| crystal | symmetry | functional | formation energy relative to the convex hull [meV per atom] | E_coh [eV/atom] | density of states at the Fermi level [per eV per atom] | band-structure Sommerfeld coefficient γ_band [mJ/(mol K²)] | calculated density [g/cc] | ΔHf (incl. SOC) [eV/atom] |
|---|---|---|---|---|---|---|---|---|
| Ni12Sn3Te | P4/mmm | r2SCAN | 61 | 4.32 | 0.47 | 17.8 | 9.79 | -0.072 |